MgMnCoPt [P4₂/mmc]; GGA-PBEsol; unit cell volume 106.9 Å³; number of atoms in the cell 8; volume per atom 13.37 Å³
Ca₃MgSc₃Se₈ [R3̄m]; r²SCAN; volume of the unit cell (hexagonal axes) 1080 Å³; number of formula units Z 3